DFT results

Formula; Space group; Case; observed; Functional; Phonon-limited basal-plane resistivity at 300 K [μΩ-cm]; Phonon-limited resistivity along the c axis at 300 K [μΩ-cm]; Electron-phonon coupling strength λ; 300 K electron mean free path [nm]
Y2Ru3Ni; R-3m, rhombohedral; -; -; DFT-PBEsol; 25.75; 116.1; 0.407; 6.420
hcp In; P63/mmc; -; "In (I4/mmm): resistivity = 8.33 μΩ cm (in the basal plane, 298 K), electron–phonon coupling constant = 0.8; In (tetragonal, I4/mmm): resistivity = 8 μΩ cm (single crystal, along c, 298 K)"; DFT-PBEsol; 12.24; 9.271; 1.161; 6.889
LaCoAl6; P4/mmm, tetragonal; -; -; DFT-r2SCAN; 17.45; 31.22; 0.335; 8.755
BaAgGe; P4/nmm, tetragonal; -; -; DFT-PBEsol; 59.44; 418.5; 0.752; 2.603
CaMg2Pt2; I4/mmm, tetragonal; -; -; DFT-r2SCAN; 13.65; 4.484; 0.229; 18.13
hexagonal ZrP; -; -; -; DFT-PBEsol; 21.52; 32.98; 0.210; 11.49
Rh; R-3m, rhombohedral; -; Rh (Fm-3m): resistivity = 4.7 μΩ cm (273 K, electrodeposit), resistivity = 4.5 μΩ cm (273 to 373 K), electron–phonon coupling constant = 0.27 (empirical, from tunnelling, Tc and specific heat); DFT-r2SCAN; 9.698; 9.976; 0.552; 4.976
AgPt; P4/mmm, tetragonal; superlattice period 3 + 3; -; DFT-PBEsol; 11.88; 20.21; 0.397; 8.825
RhCu5; R32; -; -; DFT-r2SCAN; 5.875; 8.106; 0.136; 17.49
Ti2AlN; R-3m, rhombohedral; -; "Ti2AlN (MAX phase, P63/mmc): resistivity = 35.002 μΩ cm (polycrystal, conductivity of a pellet); Ti2AlN (P63/mmc): resistivity = 25 μΩ cm (300 K, residual resistivity ratio 8.6)"; DFT-r2SCAN; 21.90; 23.07; 0.312; 7.871
ScPdSi; P-6m2, hexagonal; -; -; DFT-PBEsol; 45.41; 52.57; 0.807; 5.784
IrRh2Zn; I-4m2, tetragonal; -; -; DFT-r2SCAN; 10.12; 22.41; 0.245; 9.267
AuZn2Al6; P-62m, hexagonal; -; -; DFT-r2SCAN; 18.38; 11.06; 0.619; 8.403
Ti2Nb2N3; I4/mmm, tetragonal; lattice fixed to that of Ti2Mo2N3; -; DFT-PBEsol; 22.39; 22.64; 0.512; 5.052
PtLi2In; P4/mmm, tetragonal; -; -; DFT-r2SCAN; 11.66; 19.93; 0.566; 8.053